Task: estimate the DFT-r2SCAN result for monoclinic Ca7 Mg2 N6 in No. 12.
Answer: electron effective mass mn* (density of states) 0.32 m0, effective density of states for electrons at T = 300 K 4.5e+18 cm^-3, ΔE to next CB 1.40 eV, hole effective mass mh* 3.0 m0, valence-band density-of-states effective mass 4.1 m0 and NV (300 K) 2.1e+20 cm^-3

Task: estimate the r2SCAN+rVV10 result for triclinic C10H6N2O2 in No. 2.
Answer: electron effective mass mn* (density of states) 5.4 m0, effective density of states for electrons at T = 300 K 3.2e+20 cm^-3, ΔE to next CB 0.19 eV, hole effective mass mh* 2.1 m0, valence-band density-of-states effective mass 2.6 m0 and NV (300 K) 1e+20 cm^-3